Na2O2Zn (Ibam) by r²SCAN -> total magnetic moment 0.00 μB per formula unit
Au5Ni4 (I4/mmm) by LDA (remark: another spin order may be lower) -> magnetic moment 0.57 μB per formula unit